With r2SCAN, we obtain for orthorhombic Na2PtS2 [Cmc21] an energy above hull of 0.0 meV/atom, a cohesive energy of 3.78 eV/atom, a density of 5.06 g/cm³ and a formation energy with spin-orbit coupling of -1.021 eV/atom. Calculations on hexagonal Pr3(BO3)2Cl3 [P63/m] with r2SCAN (remark: 4f levels left out) yield an energy above hull of 3 meV/atom and a density of 5.04 g/cm³. Calculations on hexagonal BaZn3ScGaO7 [P63mc] with r2SCAN yield an energy above hull of 0.0 meV/atom, a cohesive energy of 4.95 eV/atom and a density of 5.54 g/cm³. With r2SCAN+U, we obtain for orthorhombic Ba7CoV6O21Cl4 [Cmcm] an energy above hull of 0.0 meV/atom and a density of 4.56 g/cm³. With r2SCAN, we obtain for rhombohedral Tl4Ra3O9 [R32] an energy above hull of 38 meV/atom, a cohesive energy of 3.91 eV/atom, a density of 9.78 g/cm³ and a formation energy with spin-orbit coupling of -1.493 eV/atom. With r2SCAN+rVV10, we obtain for cubic ordered InAs0.75P0.25 [P-43m] an energy above hull of 3 meV/atom, a cohesive energy of 3.27 eV/atom and a density of 5.41 g/cm³. Calculations on rhombohedral ZnMnSeS [R3m] with r2SCAN yield an energy above hull of 18 meV/atom, a cohesive energy of 3.51 eV/atom and a density of 4.33 g/cm³. Calculations on Y6CoBr10 [P-1] with r2SCAN+rVV10 yield an energy above hull of 0.0 meV/atom, a cohesive energy of 4.48 eV/atom and a density of 4.51 g/cm³.